We ran r2SCAN+rVV10 on RbBiHgTe3 (space group Cmcm, #63) and found that its distance between the nearest mercury and tellurium atoms is 2.81 angstrom, its distance between the nearest bismuth and tellurium atoms is 3.15 angstrom and its distance between the nearest rubidium and tellurium atoms is 3.68 angstrom.
We ran r2SCAN+U on Cu4VCl6F (space group Cm, #8) and found that its distance between the nearest copper and fluorine atoms is 2.06 angstrom, its distance between the nearest copper and chlorine atoms is 2.25 angstrom and its distance between the nearest vanadium and chlorine atoms is 2.43 angstrom.